DFT results

formula	symmetry	case	theory	remark	frequency of the lowest Γ-point optical mode (negative values denote imaginary frequencies) [cm^-1]
Mn3 Pb1	#194	-	DFT-r2SCAN	doubtful	68.50
Ca2 Ga1 Ni1 Pt1	#44	external pressure of 1.5 GPa	MACE-MPA-0 (machine-learned potential)	-	90.56
Ga1 Pt2 Sc1	#123	-	PET-OMAD-S (machine-learned potential)	-	81.75
Ge1 Ti1 Zr1	#139	-	DFT-PBEsol	-	115.6